Simulation summary

Ti3ZnC (C2/m) by r²SCAN -> real permittivity ε′ at 633 nm 2.3, imaginary permittivity ε″ at 633 nm 19